With r2SCAN meta-GGA, we obtain for PbSi6 (Cmmm, No. 65) a total magnetic moment per formula unit of 0.00 μ_B.

With r²SCAN+U, we obtain for h-FeGdO3 (remark: the magnetic order is undecided) a total magnetic moment per formula unit of 0.00 μ_B.